DFT results

a-Ti₀.₇Si₀.₃O₂ deposited on molybdenum disulfide monolayer was studied in dielectric-dependent PBE0 (remark: a learned potential made the glass; this method failed its lab check), where its calculated insulator gap equals 5.901 eV.
Within dielectric-dependent PBE0, a-Ta₀.₉Sn₀.₁O₂.₄₅ deposited on 4H-SiC (remark: a learned potential made the glass) is found to have a calculated insulator gap of 5.657 eV.